First-principles data

Al2Ge5O13 in C2/c, monoclinic, hydrogen interstitial
functional: the study of a defect in HSE06 (with r2SCAN+rVV10's lattice and size correction)
formation energy of interstitial H⁺ at the valence band maximum (HSE06, relative to H2 gas): -2.30 eV